Calculated properties

r2SCAN predicts that Sc$_{2}$SbSe (P$\bar{6}$m2) has a volume of the unit cell (Z = 1) of 93.64 Å³. BEEF-vdW predicts that Ni$_{2}$ZrTm$_{2}$ (P$\bar{1}$) has a volume of the unit cell (15 atoms) of 307.3 Å³. r2SCAN predicts that Al$_{5}$MoNbTi (P4/mmm) has a volume of the unit cell (8 atoms) of 126.1 Å³. r2SCAN+SOC gives AsCu$_{3}$ (Pm$\bar{3}$m) a volume of the unit cell (Z = 1) of 50.91 Å³ and a volume per atom of 12.73 Å³. r2SCAN+SOC gives HgNaLiF$_{6}$ (P312) a volume of the unit cell (9 atoms) of 113.2 Å³. r2SCAN-L predicts that ZrN (P6$_{3}$/mmc) has a volume of the unit cell (4 atoms) of 48.43 Å³. r2SCAN+rVV10 gives Rb3ScV2O8 (P-3m1) a volume of the unit cell (14 atoms) of 225.5 Å³ and a volume per atom of 16.11 Å³. PBEsol gives Ag$_{2}$Ca$_{2}$SeTeF$_{2}$ (P4mm) a volume of the unit cell of 151.2 Å³ and a number of formula units Z of 1. BEEF-vdW gives GaTi$_{2}$S (R3m) a volume of the unit cell (hexagonal axes, Z = 3) of 196.7 Å³. r2SCAN+rVV10 gives InK$_{5}$Se$_{4}$ (Pmn2$_{1}$) a volume of the unit cell (Z = 2) of 727.2 Å³ and a volume per atom of 36.36 Å³. SevenNet-0 (machine-learned potential) gives GeSi$_{2}$N$_{4}$ (R3m) a volume of the unit cell (hexagonal axes) of 379.9 Å³ and a number of formula units Z of 6. r2SCAN+rVV10 gives Pt3GeSe4Te4 (Cm) a volume of the unit cell (Z = 2) of 571.2 Å³. PET-OMAD-S (machine-learned potential) gives KNa3C4N4 (Fmm2) a volume of the unit cell of 831.5 Å³ and a number of formula units Z of 4. r2SCAN gives BiInPd$_{4}$ (C2/m) a volume of the unit cell (12 atoms) of 212.3 Å³. PBEsol predicts that Mg$_{6}$Ba$_{6}$As$_{5}$PH$_{6}$ (P31m) has a volume of the unit cell (24 atoms) of 508.8 Å³ and a volume per atom of 21.20 Å³. r2SCAN+rVV10 predicts that Ag3Bi3InSe8 (R-3m) has a volume of the unit cell (hexagonal axes, 45 atoms) of 1124 Å³. r2SCAN predicts that SnCdPb$_{2}$Te$_{4}$ (R3m) has a volume of the unit cell (hexagonal axes, 24 atoms) of 778.8 Å³. PBE predicts that BiCl$_{2}$F (P4/mmm) has a volume of the unit cell (4 atoms) of 134.1 Å³. PET-OMAD-S (machine-learned potential) gives SrSi (Cmcm) a volume of the unit cell of 213.8 Å³ and a number of formula units Z of 4. PBEsol predicts that half-Heusler YNiBi (F-43m) has a volume of the unit cell (12 atoms) of 260.9 Å³. PET-MAD-S 1.6+D3(BJ) (machine-learned potential) gives Al$_{2}$Ca$_{2}$Se$_{5}$ (P$\bar{3}$m1) a volume of the unit cell (Z = 1) of 230.3 Å³ and a volume per atom of 25.59 Å³. BEEF-vdW gives TlAsSe2 (P21/c) (remark: it relaxed far from the starting structure) a volume of the unit cell (64 atoms) of 2059 Å³. PET-OMat-S (machine-learned potential) gives Mo$_{3}$WNb (Cmcm) a volume of the unit cell of 325.9 Å³, a number of formula units Z of 4 and a volume per atom of 16.30 Å³. r2SCAN gives Ba3Pt7Au2 (R-3m) a volume of the unit cell (hexagonal axes, 36 atoms) of 749.2 Å³ and a volume per atom of 20.81 Å³. SevenNet-0 (machine-learned potential) gives GaCuZn$_{4}$As (P4/mmm) a volume of the unit cell (Z = 1) of 117.2 Å³. r2SCAN+rVV10 gives Sn$_{4}$SrTe$_{6}$ (P1) a volume of the unit cell (11 atoms) of 383.1 Å³. r2SCAN predicts that Na3Sc2ZrO6 (C2/m) has a volume of the unit cell (Z = 2) of 284.6 Å³ and a volume per atom of 11.86 Å³. r2SCAN+rVV10 predicts that Dy$_{2}$GeBr$_{2}$ (P$\bar{3}$m1) has a volume of the unit cell (5 atoms) of 142.4 Å³. TPSS predicts that cubic AgRb$_{2}$SbCl$_{6}$ has a volume of the unit cell (40 atoms) of 1239 Å³ and a volume per atom of 30.97 Å³. HSEsol predicts that GaLi$_{5}$Se$_{4}$ (I$\bar{4}$2m) has a volume of the unit cell of 410.8 Å³ and a number of formula units Z of 2. r2SCAN predicts that LaP (P63/mmc) has a volume of the unit cell of 898.9 Å³ and a number of atoms in the cell of 32. r2SCAN gives Y3Pt5 (P-62m) a volume of the unit cell of 161.4 Å³ and a number of formula units Z of 1.